crystal  symmetry  functional  result
ilmenite cadmium metastannate  R-3  r2SCAN+D3(BJ)-ATM  unit cell volume (hexagonal axes) 387.4 Å³; number of formula units Z 6
ScZr8  I4/mmm  MACE-MPA-0 (machine-learned potential)  volume of the conventional unit cell (Z = 2) 418.6 Å³; volume per atom 23.26 Å³
cerium mononitride  Fm-3m  MACE-MPA-0 (machine-learned potential)  unit cell volume (Z = 4) 128.4 Å³; volume per atom 16.06 Å³
AgCu2SbSe4  I-42m  HSE06 hybrid DFT  cell volume 391.5 Å³; number of atoms in the cell 16
Sc2SnSeS3  Cm  r2SCAN meta-GGA  cell volume V (14 atoms) 344.5 Å³
Ca3MgPAsI2  Pm  PET-MAD-S 1.6+D3(BJ) (machine-learned potential)  unit cell volume 229.5 Å³; number of formula units Z 1
LiMnS2  I4_1/amd  r2SCAN meta-GGA  unit cell volume (16 atoms) 258.1 Å³; volume per atom 16.13 Å³
ordered Cs0.5Rb0.5HTe  Pm  r2SCAN meta-GGA  cell volume 227.4 Å³; number of atoms in the cell 6
Ca3TbAlTi3O12  Ibca  B3LYP  unit cell volume (160 atoms) 2070 Å³
GdPdZn  P-62m  r2SCAN meta-GGA  unit cell volume (Z = 3) 178.7 Å³; volume per atom 19.85 Å³
InMo3N5  Pmm2  r2SCAN meta-GGA  volume of the unit cell (72 atoms) 825.1 Å³
Pu2TaRh9  P-3m1  PET-OMat-S (machine-learned potential)  volume of the conventional unit cell (12 atoms) 188.6 Å³